Compound, Space group, System, Method, Remark, Result
OsCuBa2O6, I4/mmm, -, r²SCAN+U, -, color coordinate L* 55; redness (a*) 1; b* -7; CIELAB chroma C* 7
FeC6H2O4N2·2H2O, P-1, -, r²SCAN+rVV10, -, elastic tensor component C11 77.1 GPa; elastic tensor component C12 25.9 GPa; elastic tensor component C13 49.7 GPa; elastic tensor component C22 31.9 GPa; elastic tensor component C23 25.5 GPa; elastic tensor component C33 121 GPa
NaGeVSe3, P21/m, -, r²SCAN with spin–orbit coupling, -, orbital moment μL of V for b-axis magnetisation -0.016 μB
BiInPd5, P4/mmm, -, r²SCAN, -, plasma energy ħω_p 3.76 eV; square root of the mean-square Fermi velocity 7.03 ×10⁵ m/s; product of resistivity and mean free path 26.9 ×10⁻¹⁶ Ω m²; smallest principal plasma frequency 3.34 eV; plasma frequency along the direction where it is highest 4.47 eV; ρλ product along the best axis 19.8 ×10⁻¹⁶ Ω m²
In4Se3S, R3m, +1% uniaxial strain along [11-20], MACE-MPA-0+D3(BJ) (machine-learned potential), -, mean atomic volume 29.6 Å3/atom
NiP, Pbca, -, r²SCAN with spin–orbit coupling, "The undoped crystal's own electrons and holes change the coefficient by 10 μV/K or more up to 10²¹ per cm³ at 300 K, up to 10²¹ at 600 K and up to 10²¹ at 900 K, and the second set's often at heavier doping and lower temperature too. Those values, of which some even have their sign reversed, hang on the overlap, and on giving electrons and holes the same relaxation time. r2SCAN can close a real gap. HSE06 gives these bands no gap", Seebeck coefficient S of the undoped material at room temperature -4 μV/K; Seebeck coefficient S of the undoped material at 600 K -9 μV/K; Seebeck coefficient S of the undoped material at 900 K -12 μV/K
Ni3K2Ge5O14, P-1, -, r²SCAN+U, -, shear modulus 49 GPa; Young's modulus of elasticity 125 GPa
Li3Ta12O31, Pm, -, r²SCAN, -, lowest plasma energy ħω_p over all polarisations 0.00 eV; ratio of the second-largest to the largest principal plasma energy 0.00; solar absorptivity of a planar surface 84 %; daylight transmittance at a film thickness of 10 nm 95 %; plasmonic figure of merit −ε′/ε″ at 633 nm 0.00; 633 nm reflectivity 14 %